crystal	space group	system	functional	remark	result
Zn3Al/amorphous Al2O3 interface	-	-	r²SCAN	a learned potential made the glass	work function of the parted electrode 4.18 eV; unrelaxed work of separation 0.865 J/m²
Au4Pd3Mn2	C2/m	-	r²SCAN	-	states at the Fermi level 0.28 per eV per atom
rhombohedral dibismuth tritelluride	-	temperature: 300, bands: hse06, carriers: electrons, doping: 19	phonons at Γ and the response to a field (r²SCAN+rVV10)	-	static permittivity, as AMSET was given it 73.5; polar phonon's effective energy 16 meV
PbSnMgTe3	Imm2	-	SCAN+rVV10	-	formation energy -0.48 eV/atom
amorphous (Ta2O5)0.385(BaO)0.462(Al2O3)0.154	-	-	r²SCAN+rVV10	a learned potential made the glass; this method failed its lab check; its conductivities tend to be low	Allen-Feldman thermal conductivity at 300 K 0.536 W/(m K); thermal diffusivity at 300 K 0.265 mm²/s
lead polonide	F-43m	-	r²SCAN+SOC	-	formation energy -0.07 eV/atom
AlO(OH)	Pmn21	(010) surface	r²SCAN	-	surface ionization energy 5.12 eV
Rh6CaSiSb3	P-6m2	-	r²SCAN	-	elastic constant (C11) 262 GPa; elastic constant (C12) 123 GPa; elastic constant (C13) 130 GPa; elastic constant (C33) 240 GPa; elastic constant (C44) 83.4 GPa
IrLa2SrO6	P2_1/c	-	r²SCAN	has imaginary modes	most imaginary phonon frequency -54 cm-1; highest phonon frequency 641 cm-1
ZnV2S4	Ima2	-	r²SCAN shifted to the HSE06 gap	-	refractive index at long wavelengths 3.17; electronic permittivity 10.0; refractive index at 589 nm 2.96; birefringence at long wavelengths 0.110; birefringence at 589 nm 0.977; onset of direct absorption at 1 per μm 1.59 eV
Zr2Ta3TiN6	R32	-	HSE03	-	volume 10.7 Å³/atom
AuMg5Y6	Cmmm	-	r²SCAN	-	elastic constant (C44) 41.3 GPa; elastic constant (C55) 42.6 GPa; elastic constant (C66) 14.4 GPa
BiSbTe2S	R3m	-	r²SCAN+rVV10	-	lattice thermal conductivity in its best direction at 300 K by the Boltzmann equation in r2SCAN 1.95 W/(m K)
LaCaGe2	Amm2	-	r²SCAN, from the optical spectrum	-	plasma energy of the free electrons 2.80 eV
F-43m AlSb(110)/F-43m ZnSe(100)	-	-	r²SCAN+rVV10	-	work of separation 0.892 J/m²; shortest distance across 2.38 Å; interface dipole -1.14 eV
PbCa5S6	C2/m	-	r²SCAN	-	electron mass (along [101]) 0.44 m_e; electron mass (along b) 0.46 m_e; electron mass (along [10−1]) 0.58 m_e
defect chalcopyrite zinc aluminum telluride	-	holes	r²SCAN+SOC	-	Seebeck coefficient at 600 K (doping 1e+18 per cm³) 604 μV/K; Seebeck coefficient at 600 K (doping 1e+19 per cm³) 407 μV/K; Seebeck coefficient at 600 K (doping 1e+20 per cm³) 220 μV/K; Seebeck coefficient at 600 K (doping 1e+21 per cm³) 84 μV/K
VCa5O6	C2/m	-	r²SCAN+U	-	rms displacement along one axis at 0 K (Ca) 0.044 Å; rms displacement along one axis at 0 K (V) 0.041 Å; rms displacement along one axis at 0 K (O) 0.056 Å
Ag2SrGeSe2S2	C2	-	GW (G₀W₀@r²SCAN)	-	quasiparticle weight at valence top 0.77; quasiparticle weight at conduction bottom 0.80
DyPo	Fm-3m	-	r²SCAN+rVV10	-	bulk modulus 63 GPa
SbTe	P-3m1	-	r²SCAN+rVV10	-	mean phonon frequency (Sb) 92 cm-1; mean phonon frequency (Te) 89 cm-1
Pd2HfSi	P6_3/mmc	-	GGA-PBEsol	-	resistivity at 300 K 37.4 μΩ cm
amorphous (Ta2O5)0.242(TiO2)0.41(ZrO2)0.348	-	-	r²SCAN+rVV10	a learned potential made the glass; this method failed its lab check; its conductivities tend to be low	Allen-Feldman thermal conductivity (100 K) 0.414 W/(m K); Allen-Feldman thermal conductivity (150 K) 0.587 W/(m K); Allen-Feldman thermal conductivity (200 K) 0.716 W/(m K); Allen-Feldman thermal conductivity (250 K) 0.811 W/(m K); Allen-Feldman thermal conductivity (400 K) 0.970 W/(m K); Allen-Feldman thermal conductivity (500 K) 1.02 W/(m K)
(NH4)2Co[B6O7(OH)6]2·4H2O	P-1	-	r²SCAN+U+rVV10	-	energy above hull 0.0 meV/atom; density 2.04 g/cm³
LiTlPbF6	P312	-	r²SCAN	-	electrons per atom (filled shells, Tl 6s) 0.6; band centre from the valence band top (filled shells, Tl 6s) -5.60 eV; electrons per atom (filled shells, Tl 6p) 0.6; band centre from the valence band top (filled shells, Tl 6p) -3.52 eV; electrons per atom (filled shells, Pb 6s) 1.9; band centre from the valence band top (filled shells, Pb 6s) -4.30 eV
Ga3AsSe3	Cm	-	r²SCAN+SOC	The undoped crystal's own electrons and holes change the coefficient by 10 μV/K or more up to 10¹⁸ per cm³ at 900 K, and the second set's often at heavier doping and lower temperature too. Those values hang on the gap, and on giving electrons and holes the same relaxation time. r2SCAN usually makes a gap too narrow. HSE06 gives these bands a gap of 1.31 eV	undoped conductivity over relaxation time (600 K) 0.0025 ×10¹⁸ per Ω m s; undoped conductivity over relaxation time (900 K) 0.057 ×10¹⁸ per Ω m s
β-Si3N4	P63/m	B on Si's site next to C on Si's site	HSE	-	transition level above valence band (-2/-3) 4.80 eV; transition level below conduction band (-2/-3) 0.98 eV
CsNaLiF3	I4mm	-	DFT-LDA	doubtful: it includes the strain energy of another functional's geometry	energy of mixing from CsNa2F3 and CsLi2F3 in the Immm structure 12.39 meV/atom
Zr6Hf3N	Cmc2_1	F_{N} center, 1 in 4	SevenNet-l3i5 (machine-learned potential)	-	substitution energy 0.34 eV
NiPtCo4Fe4	Amm2	-4.5% uniaxial strain along [001]	GGA-PBEsol	-	magnetic moment 1.69 μB/atom
Al4PdNiRu4	Amm2	-	PET-OMat-S (machine-learned potential)	-	highest zone-centre vibration of the computed cell 351.4 cm⁻¹
SnCaBa2Te4	P2/m	-	r²SCAN+rVV10 and r²SCAN	-	strongest infrared line 96 cm-1; strongest infrared line's intensity 346 km/mol; total infrared intensity 1874 km/mol; highest polar longitudinal frequency 187 cm-1